Simulation summary

1. As1 Cd2 Ge2 P3 (No. 5): DFT-r2SCAN Frohlich parameter (hole) 0.15, Fröhlich coupling constant α_e 0.086
2. ordered Mg0.25Cd0.75Te (No. 121): DFT-r2SCAN Frohlich parameter (hole) 0.91, Fröhlich coupling constant α_e 0.40
3. Ga3AlP4 (P-43m): DFT-r2SCAN Frohlich parameter (hole) 0.26, Fröhlich coupling constant α_e 0.22
4. TiRhBi (F-43m): DFT-r2SCAN Frohlich parameter (hole) 0.32, Fröhlich coupling constant α_e 0.29